Computed values

quartz (SiO2) in P3_221, substitutional S on the O site neighboring substitutional S on the O site by HSE06 => defect magnetic moment μ in the q = +2 state 0 μ_B, defect magnetic moment μ in the q = +1 state 1 μ_B, defect magnetic moment μ in the q = 0 state 0 μ_B